Simulation summary

With DD-r2SCANH with spin-orbit coupling, we obtain for LiLuO2 (lithium lutetium oxide) (space group No. 166) a theoretical band-gap energy of 7.4 eV.
With r2SCAN+rVV10, we obtain for RbInO2 (rubidium indium oxide) (space group No. 194) an E_form of -1.8 eV atom⁻¹.
With HSE06 hybrid DFT, we obtain for Na2CaBiH (sodium calcium bismuth hydride) (space group No. 123) a theoretical smallest direct gap of 1.97 eV, a crystal density of 4.34 g/cm3 and an energy above the convex hull of competing phases of 28 meV/atom.
With HSE06 hybrid DFT, we obtain for LuNOZn (space group No. 129) a volume per atom of 13 Å^3/atom.